1. Nb2Ir2GaSb (I-42d), at 300 K: r2SCAN median mean free path (MFP) of heat-conducting phonons 91 nm, median group speed of heat-conducting phonon modes 2.5 km s⁻¹, τ_median of heat-conducting phonons 28 ps
2. Fr5O6At (No. 12): r2SCAN with spin–orbit coupling magnitude of the valence-band spin splitting 0.00 meV, valence-band linear Rashba/Dresselhaus spin-splitting coefficient 0.00 eV Å, magnitude of the conduction-band spin splitting 0.00 meV, k-linear conduction-band spin-splitting coefficient 0.00 eV Å
3. KSr4B3O9 (No. 40), electrons: HSE06 with spin–orbit coupling maximum power factor per unit relaxation time (PF/τ) at 300 K 3.0 ×10¹⁰ W/(m K² s), maximum power factor per unit relaxation time (PF/τ) at 600 K 8.2 ×10¹⁰ W/(m K² s), maximum power factor per unit relaxation time (PF/τ) at 900 K 15 ×10¹⁰ W/(m K² s)
4. anatase TiO2 (I41/amd), Nb on Ti's site next to a vacancy of Ti: HSE06 metastable ε(-/2-) − E_v 2.12 eV, metastable E_c − ε(-/2-) 1.53 eV, metastable ε(2-/3-) − E_v 1.06 eV, metastable E_c − ε(2-/3-) 2.59 eV
5. C16H19IO3S (P-1): HSE06 theoretical E_g^dir 3.99 eV, theoretical band gap in the presence of spin-orbit coupling 3.96 eV, theoretical smallest same-k valence-to-conduction gap with SOC 3.96 eV
6. GeCu2O4 (Fddd), +2% biaxial strain in the (110) plane: HISS (remark: without LO-TO splitting) highest phonon wavenumber at q = 0 (without LO–TO splitting) 845 cm⁻¹
7. tellurium substituting for arsenic at the Ag(110)/GaAs(110) interface, 2.2×10¹⁴ cm⁻²: r2SCAN (remark: the reference site may not be converged; a lone dopant may differ; an idealized interface; this method failed its lab check on Si and Ge) energy of segregation to the interface from within GaAs -1.32 eV
8. Mg8B5N10I (Imma), Mg vacancy, site 8i at 0.2 0.25 0.03: HSE06 ε(-/2-) − E_v 1.63 eV, E_c − ε(-/2-) 2.30 eV
9. IrY2PbO8 (No. 65): r2SCAN magnetization M 0.1 μ_B/atom
10. ordered Ba0.5Ca0.5As (No. 189): HSE06 with spin–orbit coupling number density of carriers of each sign without doping at 300 K 1.8e+15 per cm³, number density of carriers of each sign without doping at 600 K 5.8e+17 per cm³, number density of carriers of each sign without doping at 900 K 5.6e+18 per cm³
11. V2RhIr (Cmmm): r2SCAN shortest V–Ir distance 2.65 Å, shortest V–Rh distance 2.65 Å
12. VBa2Se4 (No. 11): r2SCAN+rVV10 cell volume per atom 30 Å³/atom
13. Cs3As2Cl9 (P-3m1), holes: HSE06 with spin–orbit coupling maximum power factor per unit relaxation time (PF/τ) at 300 K 4.8 ×10¹⁰ W/(m K² s), maximum power factor per unit relaxation time (PF/τ) at 600 K 11 ×10¹⁰ W/(m K² s), maximum power factor per unit relaxation time (PF/τ) at 900 K 16 ×10¹⁰ W/(m K² s)
14. cadmium dolomite (MgCdC2O6): r2SCAN stiffness matrix element C15 -5.3 GPa
15. PdNiPt2Te8 (No. 2): HSE06 DOS near E_F (about ±0.4 eV) 0.361 states/eV per atom
16. NbPtS2Se2 (Cm): r2SCAN+D3(BJ) DOS near E_F (about ±0.2 eV) 0.553 states/eV per atom